First-principles data

| crystal | space group | case | functional | result |
|---|---|---|---|---|
| LiNi(SO4)F | P-1 | at 300 K | r²SCAN+U | cubic forces at classical thermal displacements percent of harmonic 14; four phonon percent of heat carrying phonons scattering 25; tunnelling percent of conductivity 14 |
| Ba2LuInSe5 | Cmc21 | at 300 K | r²SCAN+rVV10 | cubic forces at classical thermal displacements percent of harmonic 21; four phonon percent of heat carrying phonons scattering 7; tunnelling percent of conductivity 7 |
| Ag2Mn2AlS6 | C2/m | at 300 K | r²SCAN | cubic forces at classical thermal displacements percent of harmonic 23; four phonon percent of heat carrying phonons scattering 22; tunnelling percent of conductivity 36 |
| chalcopyrite-type N₂NaP | - | T/K = 600 | r²SCAN | cubic forces at classical thermal displacements percent of harmonic 18; four phonon percent of heat carrying phonons scattering 13; tunnelling percent of conductivity 8 |
| Ca3(BO3)P | P63/mmc | at 300 K | r²SCAN | cubic forces at classical thermal displacements percent of harmonic 14; four phonon percent of heat carrying phonons scattering 11; tunnelling percent of conductivity 10 |
| ScAlO3 | P21/m | at 300 K | r²SCAN | cubic forces at classical thermal displacements percent of harmonic 13; four phonon percent of heat carrying phonons scattering 3; tunnelling percent of conductivity 1 |
| B₂BaO₅Zn | C2 | T/K = 300 | r²SCAN | cubic forces at classical thermal displacements percent of harmonic 14; four phonon percent of heat carrying phonons scattering 19; tunnelling percent of conductivity 7 |
| GaPSe2S2 | P1 | at 300 K | r²SCAN+rVV10 | cubic forces at classical thermal displacements percent of harmonic 16; four phonon percent of heat carrying phonons scattering 10; tunnelling percent of conductivity 1 |
| ordered Hf₀.₂₅Zr₀.₇₅O₂ | P1̄ | T/K = 600 | r²SCAN | cubic forces at classical thermal displacements percent of harmonic 17; four phonon percent of heat carrying phonons scattering 7; tunnelling percent of conductivity 19 |
| B₂Ba₂ClO₆Yb | P2₁/m | T/K = 600 | r²SCAN | cubic forces at classical thermal displacements percent of harmonic 20; four phonon percent of heat carrying phonons scattering 20; tunnelling percent of conductivity 39 |
| γ-molybdenum monocarbide | - | T/K = 600 | r²SCAN | cubic forces at classical thermal displacements percent of harmonic 13; four phonon percent of heat carrying phonons scattering 5; tunnelling percent of conductivity 0.00 |
| ordered Hf₀.₅Ti₀.₅S₂ | C2/m | T/K = 300 | r²SCAN+rVV10 | cubic forces at classical thermal displacements percent of harmonic 17; four phonon percent of heat carrying phonons scattering 14; tunnelling percent of conductivity 7 |
| Ni2CrTi3(PO4)6 | R3 | at 600 K | r²SCAN+U | cubic forces at classical thermal displacements percent of harmonic 19; four phonon percent of heat carrying phonons scattering 19; tunnelling percent of conductivity 45 |
| ordered Mg₀.₇₅Hg₀.₂₅Se | P4̄3m | T/K = 300 | r²SCAN+rVV10 | cubic forces at classical thermal displacements percent of harmonic 23; four phonon percent of heat carrying phonons scattering 27; tunnelling percent of conductivity 4 |
| EuO₆SnTe | P312 | T/K = 300 | r²SCAN | cubic forces at classical thermal displacements percent of harmonic 17; four phonon percent of heat carrying phonons scattering 5; tunnelling percent of conductivity 3 |
| CsPdF3 | Pm-3m | at 300 K | r²SCAN | cubic forces at classical thermal displacements percent of harmonic 29; four phonon percent of heat carrying phonons scattering 10; tunnelling percent of conductivity 6 |
| Cd4ZnTe5 | R3m | at 300 K | r²SCAN+rVV10 | cubic forces at classical thermal displacements percent of harmonic 24; four phonon percent of heat carrying phonons scattering 28; tunnelling percent of conductivity 3 |
| SrHgO2 | R-3m | at 600 K | r²SCAN | cubic forces at classical thermal displacements percent of harmonic 28; four phonon percent of heat carrying phonons scattering 17; tunnelling percent of conductivity 3 |
| As₂CuSb | I4̄2d | T/K = 300 | r²SCAN+rVV10 | cubic forces at classical thermal displacements percent of harmonic 21; four phonon percent of heat carrying phonons scattering 11; tunnelling percent of conductivity 2 |
| InSbSe4 | P2/m | at 300 K | r²SCAN+rVV10 | cubic forces at classical thermal displacements percent of harmonic 18; four phonon percent of heat carrying phonons scattering 6; tunnelling percent of conductivity 2 |
| MgO₁₃Te₆ | R3̄ | T/K = 300 | r²SCAN | cubic forces at classical thermal displacements percent of harmonic 15; four phonon percent of heat carrying phonons scattering 10; tunnelling percent of conductivity 27 |
| α-gallium phosphate | P3₁21 | T/K = 300 | r²SCAN | cubic forces at classical thermal displacements percent of harmonic 14 |
| MgNiO₈W₂ | P1 | T/K = 300 | r²SCAN+U | cubic forces at classical thermal displacements percent of harmonic 13; four phonon percent of heat carrying phonons scattering 5; tunnelling percent of conductivity 5 |
| Y3RhO6 | R-3 | at 600 K | r²SCAN | cubic forces at classical thermal displacements percent of harmonic 22; four phonon percent of heat carrying phonons scattering 5; tunnelling percent of conductivity 11 |
| Ge₂K₂O₇Zr | C2/c | T/K = 300 | r²SCAN | cubic forces at classical thermal displacements percent of harmonic 16; four phonon percent of heat carrying phonons scattering 21; tunnelling percent of conductivity 26 |
| diindium pentatelluride(I) | Cc | T/K = 300 | r²SCAN+rVV10 | cubic forces at classical thermal displacements percent of harmonic 20; four phonon percent of heat carrying phonons scattering 11; tunnelling percent of conductivity 5 |
| orthorhombic B₁₂C₂Mg | - | T/K = 300 | r²SCAN | cubic forces at classical thermal displacements percent of harmonic 11; four phonon percent of heat carrying phonons scattering 8; tunnelling percent of conductivity 2 |
| Ba₂H₁₀Mg₃ | C2/m | T/K = 600 | r²SCAN | cubic forces at classical thermal displacements percent of harmonic 29; four phonon percent of heat carrying phonons scattering 13; tunnelling percent of conductivity 30 |
| strontium metatantalate (SrTa₂O₆) | Pnma | T/K = 600 | r²SCAN | cubic forces at classical thermal displacements percent of harmonic 20; four phonon percent of heat carrying phonons scattering 10; tunnelling percent of conductivity 27 |
| ScSe₂ | C2/m | T/K = 300 | r²SCAN | cubic forces at classical thermal displacements percent of harmonic 18; four phonon percent of heat carrying phonons scattering 4; tunnelling percent of conductivity 3 |
| ordered W₀.₅Mo₀.₅Se₁.₅S₀.₅ | P3m1 | T/K = 300 | r²SCAN+rVV10 | cubic forces at classical thermal displacements percent of harmonic 12; four phonon percent of heat carrying phonons scattering 3; tunnelling percent of conductivity 0.00 |
| cobalt metaphosphate (CoP₂O₆) | C2/c | T/K = 300 | r²SCAN+U | cubic forces at classical thermal displacements percent of harmonic 13 |